Q: What does r²SCAN give for Cu2Ta4O11 (space group #15)?
A: The unit cell volume (Z = 4) is 833.7 Å³ and the volume per atom is 12.26 Å³.

Task: estimate the r²SCAN result for Y2CoSb (space group #11).
Answer: unit cell volume 194.9 Å³ and number of atoms in the cell 8

Q: What does r²SCAN give for Cu3GaAl8O15 (space group #1)?
A: The unit cell volume (Z = 1) is 261.4 Å³.

Q: What does LAK give for PtPd2Tl (space group #123)?
A: The unit cell volume (4 atoms) is 72.58 Å³.

Task: estimate the HSE06 result for AlGa3N3As (space group #8).
Answer: unit cell volume 218.1 Å³ and number of formula units Z 2

Q: What does PBEsol give for Ca3Pb6BiSb2 (space group #12)?
A: The unit cell volume (Z = 2) is 684.2 Å³ and the volume per atom is 28.51 Å³.

Task: estimate the PBEsol result for YZrPt4 (space group #216).
Answer: unit cell volume (24 atoms) 424.3 Å³

Q: What does r2SCAN+U give for FeZrO4 (space group #140)?
A: The unit cell volume is 249.8 Å³ and the number of atoms in the cell is 24.

Q: What does CHGNet 0.3.0 (machine-learned potential) give for Mn (manganese metal) (space group #229)?
A: The unit cell volume is 21.89 Å³ and the number of atoms in the cell is 2.

Task: estimate the r²SCAN result for Cu2SrSe2 (space group #164).
Answer: unit cell volume 105.9 Å³, number of formula units Z 1 and volume per atom 21.17 Å³

Q: What does r²SCAN give for ZrNi2P2 (space group #139)?
A: The unit cell volume is 128.9 Å³, the number of atoms in the cell is 10 and the volume per atom is 12.89 Å³.

Q: What does GFN1-xTB (tight binding) give for ordered Si0.5Ge0.5 (space group #58)?
A: The unit cell volume is 185.5 Å³ and the number of atoms in the cell is 8.

Task: estimate the WC result for BaGa2B2Se7 (space group #155).
Answer: unit cell volume (hexagonal axes, 36 atoms) 1163 Å³

Q: What does PBEsol give for corundum-type Mg4Ta2O9?
A: The unit cell volume is 323.3 Å³ and the number of atoms in the cell is 30.

Task: estimate the PBE result for O3-NaRhO2 (space group #166).
Answer: unit cell volume (hexagonal axes, Z = 3) 135.0 Å³

Task: estimate the r²SCAN result for Al4SiO8 (space group #14).
Answer: unit cell volume (26 atoms) 216.1 Å³

Task: estimate the PBEsol result for Al6As3SbP2 (space group #8).
Answer: unit cell volume (24 atoms) 551.5 Å³

Q: What does r²SCAN give for MgCu5 (space group #189)?
A: The unit cell volume is 74.85 Å³ and the number of formula units Z is 1.

Task: estimate the r²SCAN result for La7Fe4C9 (space group C2/m).
Answer: unit cell volume (40 atoms) 682.8 Å³ and volume per atom 17.07 Å³

Task: estimate the r²SCAN result for Ca3Cu3As2Sb (space group #189).
Answer: unit cell volume 178.4 Å³ and number of formula units Z 1

Task: estimate the PBE result for Hg2Au7I11 (space group #5).
Answer: unit cell volume (40 atoms) 4403 Å³

Task: estimate the r²SCAN result for TiNbMn4 (space group #216) (remark: doubtful).
Answer: unit cell volume (Z = 4) 322.5 Å³

Task: estimate the r²SCAN result for Y3In4 (space group #148).
Answer: unit cell volume (hexagonal axes, 42 atoms) 1100 Å³ and volume per atom 26.18 Å³

Q: What does rev-vdW-DF2 give for TiPdSi (space group F-43m)?
A: The unit cell volume is 201.4 Å³ and the number of atoms in the cell is 12.